Ag₆AlCo (P4/mmm, no. 123) was studied in LDA (VWN), where its net magnetic moment equals 0.00 μB per formula unit. K2Np(BO3)2 (R-3m) was studied in r2SCAN meta-GGA, where its magnetic moment equals 0.00 μB per formula unit. Within DFT-LDA, BaCaFeO₆Sr (F4̄3m, no. 216) is found to have a total spin moment of 4.0 μB per formula unit. Within r2SCAN meta-GGA, tetragonal InTe is found to have a magnetic moment of 0.00 μB/formula unit. Ag₂CdSSiTe₃ (Cm, no. 8) was studied in HSEsol, where its total spin moment equals 0.00 μB per formula unit. AlB₈Mg₂Zr (P6/mmm, no. 191) was studied in r2SCAN meta-GGA, where its magnetic moment equals 0.00 μB per formula unit. Within GGA-PBEsol, GaMg₂NiO₆ (R3, no. 146) (remark: another spin order may be lower) is found to have a total spin moment per formula unit of 1.00 μB. Br₂ClTi (Ama2, no. 40) was studied in r2SCAN+rVV10, where its magnetic moment per formula unit equals 0.00 μB. Within r2SCAN+U+rVV10, BiClFeO₃Tl (P4/nmm, no. 129) is found to have a net moment of 0.00 μB/formula unit. ErGa3 (Pm-3m) was studied in WC (remark: other calculations of this phase find no net moment), where its magnetic moment equals 2.48 μB per formula unit. Bi₃La₂Te (P4mm, no. 99) was studied in r2SCAN+rVV10 (remark: the magnetic order is undecided), where its net magnetic moment equals 0.00 μB per formula unit. Within r2SCAN meta-GGA, K₃LaSb₂ (I4̄2d, no. 122) is found to have a magnetic moment per formula unit of 0.00 μB. Within r2SCAN meta-GGA, In₂S₄Zr (Imma, no. 74) is found to have a net moment of 0.00 μB/formula unit. CCrN₂Ti₂ (Immm, no. 71) was studied in HSE06 hybrid DFT (remark: another spin order may be lower), where its magnetic moment per formula unit equals 2.46 μB. BiGa₂Sc₅ (I4/mcm, no. 140) was studied in r2SCAN meta-GGA, where its net moment per formula unit equals 2.01 μB. Al₄CoGaZr (P4/mmm, no. 123) was studied in r2SCAN meta-GGA, where its net moment per formula unit equals 0.00 μB.